DFT results

Compound; Symmetry; Case; Theory; ΔEf(q = +1) with the Fermi energy at the VBM [eV]; ΔEf(q = 0) with the Fermi energy at the VBM [eV]; ΔEf(q = -1) with the Fermi energy at the VBM [eV]
ZnIn2SnP4; I-42m; Zn on In's site, in the growth that favours it most; r2SCAN with HSE06 band edges; 1.52; 0.87; 0.91